Simulation summary

crystal	symmetry	theory	result
TaNbP4	Cm	DFT-PBEsol	cell volume V (12 atoms) 187.4 Å³
Br3Cl3Rb2Te	No. 8	DFT-r2SCAN	cell volume V 599.5 Å³; number of atoms in the cell 18
AlInY2	No. 225	DFT-r2SCAN	volume of the conventional unit cell 400.0 Å³; number of formula units Z 4
anosovite-type N5Ta3	-	PET-OMAD-S (machine-learned potential)	unit cell volume (Z = 4) 405.6 Å³; volume per atom 12.67 Å³
B4BaHf2O12Pb	No. 155	DFT-r2SCAN	cell volume (hexagonal axes, Z = 3) 761.4 Å³; volume per atom 12.69 Å³
LaNi	Cmcm	PET-MAD-S 1.6 (machine-learned potential)	cell volume V 177.9 Å³; number of formula units Z 4; volume per atom 22.24 Å³
IrLaP2Ru	No. 119	DFT-r2SCAN	unit-cell volume (Z = 2) 180.3 Å³; volume per atom 18.03 Å³
Ge3SiTi2	No. 5	DFT-r2SCAN	unit-cell volume 184.2 Å³; number of formula units Z 2
Hg2S2SeTe7Zn8	No. 5	DFT (LDA)	cell volume V 1023 Å³; number of formula units Z 2
NiTi2	No. 139	DFT-r2SCAN	unit cell volume 86.65 Å³; number of atoms in the cell 6
HfSnS4	P2/m	r2SCAN+D3(BJ)	unit-cell volume 137.3 Å³; number of atoms in the cell 6
Al3Cu	No. 123	DFT-PBE	volume of the unit cell (Z = 1) 60.42 Å³
InSb3SeTe5	No. 160	vdW-DF2	unit cell volume (hexagonal axes, 30 atoms) 1092 Å³
Ba2Co3O8	P-1	r2SCAN+U	cell volume (13 atoms) 179.5 Å³
TiTaN	P4/mmm	DFT-r2SCAN	unit cell volume 37.92 Å³; number of atoms in the cell 3
Co9Lu2Pt7	No. 123	DFT-PBEsol	volume of the conventional unit cell 482.8 Å³; number of atoms in the cell 36